Simulation summary

Crystal; Symmetry; Functional; Result
CaPd2Ga; P63/mmc; r2SCAN; "nearest neighbours (Pd–Ga) 2.59 Å; nearest neighbours (Ca–Pd) 3.00 Å"
Ba2PdPt3Bi4; No. 115; r²SCAN+rVV10; "nearest neighbours (Pt–Bi) 2.75 Å; nearest neighbours (Pd–Bi) 2.79 Å; nearest neighbours (Ba–Pd) 3.57 Å"
Tl2Pb2US6; C2/m; r²SCAN+rVV10; "nearest neighbours (U–S) 2.57 Å; nearest neighbours (Pb–S) 2.89 Å; nearest neighbours (Tl–S) 3.08 Å"
Sc3Co8Al; No. 160; r2SCAN; "nearest neighbours (Co–Co) 2.38 Å; nearest neighbours (Sc–Co) 2.75 Å; nearest neighbours (Co–Al) 2.78 Å"
chalcopyrite AgInSe2; No. 122; r²SCAN+rVV10; "nearest neighbours (In–Se) 2.60 Å; nearest neighbours (Ag–Se) 2.64 Å"
SrCuCrSe3; Cmcm; r2SCAN; "nearest neighbours (Cu–Se) 2.39 Å; nearest neighbours (Cr–Se) 2.63 Å; nearest neighbours (Sr–Se) 3.10 Å"
MgTi2; Cmcm; r2SCAN; "nearest neighbours (Ti–Ti) 2.83 Å; nearest neighbours (Mg–Mg) 2.88 Å"
CrSiSe3; No. 148; r²SCAN+rVV10; "nearest neighbours (Si–Si) 2.23 Å; nearest neighbours (Si–Se) 2.29 Å; nearest neighbours (Cr–Se) 2.58 Å"
Ta3TeIBr6; No. 156; r²SCAN+rVV10; "nearest neighbours (Ta–Br) 2.55 Å; nearest neighbours (Ta–Te) 2.71 Å; nearest neighbours (Ta–I) 2.99 Å"
Na2NiZr(P2O7)2; P1; r²SCAN+U; "nearest neighbours (P–O) 1.47 Å; nearest neighbours (Ni–O) 2.02 Å; nearest neighbours (Zr–O) 2.04 Å; nearest neighbours (Na–O) 2.19 Å"
IrIn2; No. 140; r2SCAN; nearest neighbours (Ir–In) 2.78 Å
VRuRh4; No. 65; r2SCAN; "nearest neighbours (V–Rh) 2.63 Å; nearest neighbours (Ru–Rh) 2.64 Å"